Calculated properties

| Compound | Symmetry | Theory | Result |
|---|---|---|---|
| copper scandium zirconium sulfide (CuScZrS₄) | Imma | r2SCAN | band gap pressure coefficient -31.2 meV/GPa; computed bandgap volume deformation potential α_V 2.65 eV; computed direct-gap volume deformation potential a_V 2.65 eV; bulk modulus (K) 84.9 GPa |
| C4H13N3NiO6V2 | P-1 | r²SCAN+rVV10 | band gap pressure coefficient -109 meV/GPa; computed bandgap volume deformation potential α_V 1.94 eV; computed direct-gap volume deformation potential a_V 1.94 eV; logarithmic derivative of the magnetic moment with respect to volume -0.03; bulk modulus (K) 17.7 GPa |
| Mn2CrO5 | P2/c | r²SCAN+U | band gap pressure coefficient 15.1 meV/GPa; computed bandgap volume deformation potential α_V -2.96 eV; computed direct-gap volume deformation potential a_V -2.01 eV; logarithmic derivative of the magnetic moment with respect to volume 0.34; bulk modulus (K) 196 GPa |
| LaAlSe3 | C2/m | r²SCAN+rVV10 | band gap pressure coefficient -40.4 meV/GPa; computed bandgap volume deformation potential α_V 2.20 eV; computed direct-gap volume deformation potential a_V 2.24 eV; bulk modulus (K) 54.4 GPa |
| ordered BaSr₁.₅Ca₀.₅MgSi₂O₈ | P3m1 | r2SCAN | band gap pressure coefficient 61.3 meV/GPa; computed bandgap volume deformation potential α_V -6.80 eV; bulk modulus (K) 111 GPa |
| SrGaAsO | P63mc | r2SCAN | band gap pressure coefficient 84.4 meV/GPa; computed bandgap volume deformation potential α_V -5.40 eV; computed direct-gap volume deformation potential a_V -5.40 eV; bulk modulus (K) 64.0 GPa |
| ordered YAgTe₀.₅Se₁.₅ | Cm | r²SCAN+rVV10 | band gap pressure coefficient -16.4 meV/GPa; computed bandgap volume deformation potential α_V 0.94 eV; computed direct-gap volume deformation potential a_V 0.94 eV; bulk modulus (K) 57.5 GPa |
| strontium aluminum chloride (SrAl₂Cl₈) | I4₁/acd | r²SCAN+rVV10 | band gap pressure coefficient 104 meV/GPa; computed bandgap volume deformation potential α_V -1.46 eV; computed direct-gap volume deformation potential a_V -1.29 eV; bulk modulus (K) 14.0 GPa |